{"compound": "BiPd₃KS₂", "space_group": "R3̄m, rhombohedral", "method": "r2SCAN", "magnetic moment [μB per formula unit]": 0.00}
{"compound": "CoCs₃Ge₄", "space_group": "Pmmn, orthorhombic", "method": "PBE", "remark": "another spin order may be lower", "magnetic moment [μB per formula unit]": 0.90}
{"compound": "Hg₂Rb", "space_group": "Imma, orthorhombic", "method": "r2SCAN", "magnetic moment [μB per formula unit]": 0.00}
{"compound": "CsCuHfSe3", "space_group": "Cmcm", "method": "r2SCAN+rVV10", "magnetic moment [μB per formula unit]": 0.00}
{"compound": "Ge₂TeSe", "space_group": "Pmc2₁, orthorhombic", "method": "r2SCAN+rVV10", "magnetic moment [μB per formula unit]": 0.00}
{"compound": "HgTa₁₄Te₂Se₂", "space_group": "P4̄m2, tetragonal", "method": "r2SCAN", "magnetic moment [μB per formula unit]": 0.00}
{"compound": "ScCr2NbS6", "space_group": "R-3", "method": "r2SCAN+rVV10", "magnetic moment [μB per formula unit]": 8.0}
{"compound": "ReTiB", "space_group": "Cmcm, orthorhombic", "method": "PBE", "magnetic moment [μB per formula unit]": 0.00}
{"compound": "EuB₆", "space_group": "Pm3̄m, cubic", "method": "r2SCAN", "magnetic moment [μB per formula unit]": 0.00}
{"compound": "HfTh₂O₆", "space_group": "Immm, orthorhombic", "method": "r2SCAN+rVV10", "magnetic moment [μB per formula unit]": 0.00}
{"compound": "TbCoSi", "space_group": "Pnma", "method": "r2SCAN", "remark": "4f moments left out", "magnetic moment [μB per formula unit]": 0.00}
{"compound": "SnPtTb₂", "space_group": "P2₁/m, monoclinic", "method": "r2SCAN", "remark": "4f moments left out", "magnetic moment [μB per formula unit]": 0.00}